Computed values

## yttrium oxytelluride (Y₂O₂Te) [I4/mmm, #139]
DFT (r2SCAN) results
unit cell volume: 191.9 Å³
number of atoms in the cell: 10
volume per atom: 19.19 Å³

## AlInNSb [R3m, #160]
DFT (LDA) results
unit cell volume (hexagonal axes, Z = 3): 250.0 Å³
volume per atom: 20.83 Å³

## Nb₂Ti [Cmmm, #65]
MS1 results
unit cell volume: 210.7 Å³
number of atoms in the cell: 12
volume per atom: 17.56 Å³

## rhombohedral germanium telluride
rVV10 results
unit cell volume (hexagonal axes, Z = 3): 176.1 Å³

## Li2GeO3 [C2/c]
DFT (LDA) results
unit cell volume (Z = 8): 388.3 Å³

## GeRu₂Sn [P4/mmm, #123]
DFT (r2SCAN) results
unit cell volume: 60.32 Å³
number of formula units Z: 1

## alpha-copper(II) orthovanadate [P1̄, #2]
DFT-PBEsol results
remark: doubtful
unit cell volume (13 atoms): 152.3 Å³

## LiCl [F-43m]
DFT-PBEsol results
unit cell volume (8 atoms): 161.0 Å³
volume per atom: 20.13 Å³

## As₄Zr₃ [I4̄3d, #220]
SevenNet-l3i5 (machine-learned potential) results
unit cell volume (Z = 4): 545.0 Å³

## LaNiO₃ [R3̄c, #167]
DFT-PBEsol results
unit cell volume (hexagonal axes, 30 atoms): 328.2 Å³

## Ca2In3Sn3 [Pmmm]
DFT (r2SCAN) results
unit cell volume: 209.7 Å³
number of atoms in the cell: 8

## ordered Al₀.₅Ga₁.₅O₃ [Cm, #8]
GFN1-xTB (tight binding) results
unit cell volume: 221.1 Å³
number of atoms in the cell: 20

## AgZn5 [P-62m]
SOGGA results
unit cell volume (6 atoms): 84.54 Å³
volume per atom: 14.09 Å³

## LaPd2Al9 [I41/amd]
DFT (r2SCAN) results
unit cell volume (Z = 4): 824.2 Å³
volume per atom: 17.17 Å³

## In₂Pt₃ [R3̄m, #166]
DFT (r2SCAN) results
unit cell volume (hexagonal axes, 30 atoms): 567.3 Å³
volume per atom: 18.91 Å³

## B₅O₁₀TlZn [Ibam, #72]
DFT (r2SCAN) results
unit cell volume (68 atoms): 686.1 Å³
volume per atom: 10.09 Å³

## K3RbGe2I8 [Amm2]
DFT-PBEsol results
remark: doubtful: it relaxed to a cell whose proportions differ from the given one's by over 8%
unit cell volume: 1184 Å³
number of atoms in the cell: 28
volume per atom: 42.27 Å³

## Mo₃Sb₂V₃ [R32, #155]
DFT-PBEsol results
unit cell volume (hexagonal axes): 367.3 Å³
number of atoms in the cell: 24

## BaGe₂Pd [R3̄m, #166]
PET-OMat-S (machine-learned potential) results
unit cell volume (hexagonal axes, Z = 3): 295.8 Å³

## MoSnTe₄ [P3m1, #156]
r2SCAN+rVV10 results
unit cell volume (6 atoms): 176.0 Å³

## Al₃Ga₂InN₆ [Cm, #8]
DFT-PBEsol results
unit cell volume: 275.7 Å³
number of atoms in the cell: 24

## Al₄Co₇RuTa₄ [P4̄3m, #215]
PET-OMat-S (machine-learned potential) results
unit cell volume (16 atoms): 213.8 Å³
volume per atom: 13.36 Å³

## chromium aluminum carbide MAX phase
DFT-PBEsol results
unit cell volume (Z = 2): 86.24 Å³

## AuCaCuLa [P3m1, #156]
DFT-PBEsol results
unit cell volume (4 atoms): 102.9 Å³
volume per atom: 25.73 Å³

## GeSe₂Ta [P6̄m2, #187]
HISS results
unit cell volume: 86.92 Å³
number of formula units Z: 1
volume per atom: 21.73 Å³

## Ca₂CsKSb₂ [P4mm, #99]
PET-OMat-S (machine-learned potential) results
unit cell volume: 252.0 Å³
number of formula units Z: 1
volume per atom: 42.00 Å³

## cubic potassium hexachlorostannate [Fm3̄m, #225]
PET-OMat-S (machine-learned potential) results
unit cell volume: 1079 Å³
number of atoms in the cell: 36

## boron sulfide (B₂S₃) [P6₃/m, #176]
r2SCAN+rVV10 results
unit cell volume (20 atoms): 410.4 Å³

## fluorite-type CoSi2 [Fm-3m]
r2SCAN+rVV10 results
unit cell volume: 149.4 Å³
number of formula units Z: 4

## Mn2Pd3CuIn2 [R3m]
DFT (r2SCAN) results
unit cell volume (hexagonal axes, Z = 3): 381.8 Å³
volume per atom: 15.91 Å³

## MnBeB3 [P2/m]
DFT-PBEsol results
unit cell volume (10 atoms): 75.20 Å³

## MnRhRuTa [F4̄3m, #216]
DFT (r2SCAN) results
unit cell volume: 238.1 Å³
number of formula units Z: 4